First-principles data

r²SCAN predicts that Hf2NbRu3 [#123] has a modulus of the niobium nuclear quadrupole coupling e²Qq/h of 4.51 MHz and a highest zero-field quadrupole resonance frequency of the Nb nuclei of 0.752 MHz.

r2SCAN+rVV10 predicts that Fm-3m BaF2(111) on Cmc21 Ag5SbS4(010) has an ideal work of separation (W_sep) of 0.326 J/m^2, a minimum distance across the interface d_min of 2.35 Å and an interface dipole Δ of -0.761 eV.

RS-DDH gives CsCuF6 [#148] (at the lattice parameters of CsAuF6) a calculated band-gap energy of 5.07 eV.

r²SCAN predicts that Sc5Ru4Sn [#123] has a shear modulus G of 54.9 GPa, an elastic modulus of 144 GPa, a Poisson's coefficient ν of 0.31, a density of 7.10 g/cc, a bulk modulus B of 126 GPa and a universal anisotropy index A^U of 0.27.

r²SCAN gives ThCo2H6 [#191] a highest magnetic moment on any atom of 0.87 Bohr magnetons, a magnetization of 0.00 T, an absolute DOS spin polarization at E_F of 0.00 % and an energy of the lowest non-ferromagnetic order relative to the ferromagnetic state of -19 meV per magnetic atom.

r²SCAN predicts that AmGeF7 [#4] has a Ge 4p orbital occupancy per atom of 0.7, a mean energy of the filled germanium 4p states measured from the valence band edge of -7.32 eV, a F 2p orbital occupancy per atom of 5.5 and a mean energy of the filled fluorine 2p states measured from the valence band edge of -4.91 eV.

HSE06 predicts that AuCoP [P4/nmm] (on the lattice of RhCoP) has a calculated band-gap energy of 0.00 eV.

r²SCAN gives CeSi3N5 [P212121] a mean atomic volume of 11.7 A^3/atom.